- CoIr5 (P4/mmm): MACE-MPA-0 (machine-learned potential) unit cell volume 83.57 Å³, number of atoms in the cell 6, volume per atom 13.93 Å³
- Sr3Hf2TaO9 (P4/mmm): PBEsol unit cell volume (15 atoms) 202.4 Å³